Calculated properties

## Cu₁₃Co₂ (space group C2/m)
EAM (force field) results
lowest optical phonon at the zone centre (negative if imaginary): 102.4 cm⁻¹

## MnAu₂Ga (space group Fm3̄m), same cell size and shape as MnCu₂Ga
PET-OMat-S (machine-learned potential) results
lowest optical phonon at the zone centre (negative if imaginary): 149.5 cm⁻¹

## PbAg2S2 (space group I41/amd)
SevenNet-0 (machine-learned potential) results
lowest optical phonon at the zone centre (negative if imaginary): -33.60 cm⁻¹

## 2H-elemental silicon, biaxially strained by -1.5% in the (101̄0) plane
r2SCAN results
lowest optical phonon at the zone centre (negative if imaginary): 100.0 cm⁻¹
mean lattice thermal conductivity at 300 K: 131.1 W/(m K)
lattice thermal conductivity across the c axis at 300 K: 136.3 W/(m K)
lattice thermal conductivity along the c axis at 300 K: 120.5 W/(m K)
mean lattice thermal conductivity at 300 K with a single isotope of each element: 138.4 W/(m K)
experimental value: unstrained Si (diamond, Fd-3m): thermal conductivity 1.5 W/(cm K), thermal conductivity 1.48 W/(cm K) (300 K), thermal conductivity 148 W/(m K)

## Au₆InAl (space group P4/mmm)
r2SCAN results
lowest optical phonon at the zone centre (negative if imaginary): 35.39 cm⁻¹

## ScPtRhZn (space group I4̄m2)
PBEsol results
lowest optical phonon at the zone centre (negative if imaginary): 140.6 cm⁻¹

## Zr₂SSe₃ (space group P1̄)
rVV10 results
lowest optical phonon at the zone centre (negative if imaginary): 52.70 cm⁻¹

## HfNbPtS₆ (space group P3m1)
rVV10 results
lowest optical phonon at the zone centre (negative if imaginary): 23.43 cm⁻¹

## D03 Fe₃Ga (space group Fm3̄m), +6.75% shear, axes [001] and [110]
PBEsol results
lowest optical phonon at the zone centre (negative if imaginary): 186.2 cm⁻¹

## Ti₃RuCN₃ (space group R3m)
PET-MAD-S 1.6 (machine-learned potential) results
lowest optical phonon at the zone centre (negative if imaginary): 76.03 cm⁻¹

## Zn4IrCu (space group I4/mmm)
PET-OMat-S (machine-learned potential) results
lowest optical phonon at the zone centre (negative if imaginary): 57.05 cm⁻¹

## NaHClBr (space group Cm), biaxially strained by -0.75% in the (100) plane
PBEsol results
lowest optical phonon at the zone centre (negative if imaginary): 72.45 cm⁻¹
mean electronic relative permittivity: 2.583
long-wavelength refractive index (mean over directions): 1.607

## δ′-dititanium nitride, biaxially strained by -1% in the (100) plane
PET-OMAD-S (machine-learned potential) results
lowest optical phonon at the zone centre (negative if imaginary): 210.1 cm⁻¹

## BaPdSiGe₂ (space group I4mm), biaxially strained by +1% in the (100) plane
PBEsol results
lowest optical phonon at the zone centre (negative if imaginary): 107.6 cm⁻¹

## RuPdSi2 (space group P4/mmm)
PET-OMAD-S (machine-learned potential) results
lowest optical phonon at the zone centre (negative if imaginary): 56.03 cm⁻¹

## PtAg3 (space group Pm-3m), +3% uniaxial strain along [111]
HSE06 results
remark: doubtful: differences from other cells or methods may come from unequal k-meshes, smearings or other settings
lowest optical phonon at the zone centre (negative if imaginary): 101.9 cm⁻¹

## BaSrIr₄Ge₄ (space group Cmmm), same cell size and shape as SrCaIr₄Ge₄
MACE-MPA-0 (machine-learned potential) results
lowest optical phonon at the zone centre (negative if imaginary): 81.43 cm⁻¹

## GaAl2NP2 (space group Imm2), at 3 GPa
r2SCAN results
lowest optical phonon at the zone centre (negative if imaginary): 149.1 cm⁻¹
mean lattice thermal conductivity at 300 K: 32.56 W/(m K)
mean lattice thermal conductivity at 300 K with a single isotope of each element: 33.26 W/(m K)

## KCoO₂ (space group P4/nmm), biaxially strained by +2% in the (001) plane
r2SCAN results
remark: not the ground state; doubtful: two programs disagree under PBEsol
lowest optical phonon at the zone centre (negative if imaginary): 99.03 cm⁻¹

## K2CaIBr3 (space group Cm), +3% uniaxial strain along [010], other dimensions held
PBEsol results
lowest optical phonon at the zone centre (negative if imaginary): 39.42 cm⁻¹
mean electronic relative permittivity: 3.105
long-wavelength refractive index (mean over directions): 1.762

## 2H-BaNiO3 (space group P63/mmc), +1.5% biaxial strain in the (10-10) plane
PBEsol results
lowest optical phonon at the zone centre (negative if imaginary): -43.69 cm⁻¹

## In₃NAsSb (space group P3m1)
MACE-MPA-0 (machine-learned potential) results
lowest optical phonon at the zone centre (negative if imaginary): 30.42 cm⁻¹

## TiTaGaC (space group P3̄m1), (0001)-plane biaxial strain: +3%, cell clamped out of plane
MACE-MPA-0 (machine-learned potential) results
lowest optical phonon at the zone centre (negative if imaginary): 71.77 cm⁻¹

## InTiPt6 (space group P4/mmm)
PBEsol results
lowest optical phonon at the zone centre (negative if imaginary): 79.59 cm⁻¹
resistivity from phonons at 300 K (in the basal plane): 25.42 μΩ cm
resistivity from phonons at 300 K (along c): 25.43 μΩ cm
electron-phonon coupling constant λ: 0.219
electrons' mean free path at 300 K: 8.029 nm

## Na₂HfCl₂Br₄ (space group C2/m), same cell size and shape as In₂HfCl₂Br₄
PBEsol results
lowest optical phonon at the zone centre (negative if imaginary): -32.70 cm⁻¹
mean electronic relative permittivity: 3.334
long-wavelength refractive index (mean over directions): 1.826

## Y₂SnS (space group R3̄m)
PBEsol results
lowest optical phonon at the zone centre (negative if imaginary): 97.85 cm⁻¹

## Nb₁₁Ru (space group Immm)
GFN1-xTB (tight binding) results
lowest optical phonon at the zone centre (negative if imaginary): 71.01 cm⁻¹

## Cs₂MoOF₅ (space group I4mm)
optB88-vdW results
lowest optical phonon at the zone centre (negative if imaginary): 67.23 cm⁻¹

## Ti₂ZnAl (space group P4/mmm)
PBEsol results
lowest optical phonon at the zone centre (negative if imaginary): 158.5 cm⁻¹
resistivity from phonons at 300 K (in the basal plane): 21.02 μΩ cm
resistivity from phonons at 300 K (along c): 53.82 μΩ cm
electron-phonon coupling constant λ: 0.381
electrons' mean free path at 300 K: 4.535 nm

## Ni₇Al (space group I4/mmm), (100)-plane biaxial strain: +1.5%, cell clamped out of plane
PET-OMat-S (machine-learned potential) results
lowest optical phonon at the zone centre (negative if imaginary): 137.9 cm⁻¹

## CdZn₇S₄Se₄ (space group P3m1)
r2SCAN results
lowest optical phonon at the zone centre (negative if imaginary): 25.12 cm⁻¹
mean lattice thermal conductivity at 300 K: 6.872 W/(m K)
lattice thermal conductivity across the c axis at 300 K: 7.615 W/(m K)
lattice thermal conductivity along the c axis at 300 K: 5.385 W/(m K)
mean lattice thermal conductivity at 300 K with a single isotope of each element: 7.129 W/(m K)

## TiMnCoSn (space group F-43m)
MACE-MPA-0 (machine-learned potential) results
lowest optical phonon at the zone centre (negative if imaginary): 202.4 cm⁻¹